Calculations on BaSrFeH6 in F-43m, cubic with GGA-PBE yield a volume of the conventional unit cell of 454.8 Å³ and a number of atoms in the cell of 36. With r²SCAN+rVV10, we obtain for Sc4Bi2SbSe in P2/m a volume of the conventional unit cell of 197.4 Å³ and a number of formula units Z of 1. Calculations on Ti2TcGa in F-43m, cubic with r²SCAN yield a volume of the conventional unit cell (16 atoms) of 239.8 Å³. Calculations on SrPbF4 in R-3m, rhombohedral with PET-MAD-S 1.6+D3(BJ) (machine-learned potential) yield a volume of the conventional unit cell (hexagonal axes, Z = 3) of 299.5 Å³. Calculations on Sr2PtIn6 in P-3m1 with r²SCAN yield a volume of the conventional unit cell (Z = 1) of 235.7 Å³. Calculations on Nb4InC2N in P-6m2, hexagonal with r²SCAN yield a volume of the conventional unit cell of 108.3 Å³ and a number of formula units Z of 1. With r²SCAN, we obtain for CrFeAlB2 in Amm2, orthorhombic a volume of the conventional unit cell of 92.20 Å³ and a number of formula units Z of 2. With r²SCAN, we obtain for TiPt2 in Immm, orthorhombic a volume of the conventional unit cell (6 atoms) of 91.50 Å³.